According to r²SCAN+rVV10, the (10-10) surface of TlInS (P31m) has an adsorption energy of CO by the try's functional of -0.25 eV.